Computed values

Compound & Space group & System & Theory & Remark & Result \\
\hline
LaYTe3 & Cmcm & at 600 K & r2SCAN+rVV10 & - & upper cut-off frequency enclosing 50% of the integrated spectral thermal conductivity κ(ω) 48 cm^-1; upper cut-off frequency enclosing 90% of the integrated spectral thermal conductivity κ(ω) 136 cm^-1 \\
Zr2Mn3Si4 & P21/c & - & r²SCAN & - & volume per atom 14.8 Å³ per atom \\
Na$_{3}$Nb$_{12}$O$_{31}$ & Pm & - & r²SCAN & - & crystal density 4.71 g/cm3; decomposition energy ΔE$_{d}$ (compound minus competing phases) 66 meV per atom; atomization energy per atom 6.45 eV atom⁻¹ \\
amorphous B0.5Ti0.5O1.5N0.17 on 4H-SiC & - & - & dielectric-dependent PBE0 & a learned potential made the glass & computed insulator band gap 5.074 eV \\
Zr6PdZn5 & Immm & - & r²SCAN & - & ρλ product along the least favorable axis 54.6 ×10⁻¹⁶ Ω m² \\
K$_{7}$O$_{2}$I$_{3}$ & Cmmm & - & r2SCAN+rVV10 & - & O-site V$_{zz}$ -0.85 ×10²¹ V/m²; oxygen electric field gradient (EFG) asymmetry parameter 0.10; absolute value of the nuclear quadrupole coupling constant of oxygen 0.523 MHz; maximum oxygen nuclear quadrupole resonance (NQR) frequency 0.157 MHz \\
Ti$_{2}$Pt$_{2}$Zn & P4/mbm & - & r²SCAN & - & unscreened Drude ħω_p 3.86 eV; lowest principal unscreened plasma frequency 2.64 eV; position of the lowest plasmon resonance 12.78 eV; LSPR quality factor −ε′/ε″ (λ = 633 nm) 0.15; total solar absorptance of an opaque surface 40 %; visible transmittance T$_{vis}$ at a film thickness of 10 nm 20 % \\
TiIrCu & Cmcm & at a pressure of 2.5 GPa & LDA (VWN) & - & mean density of states in a window of roughly ±0.2 eV centred on E$_{F}$ 0.433 states/eV per atom \\